{"compound": "Ti3Ni2Rh", "space_group": "P2/m", "method": "DFT-r2SCAN", "NN Ti–Ni separation [Å]": 2.53, "NN Ti–Rh separation [Å]": 2.65}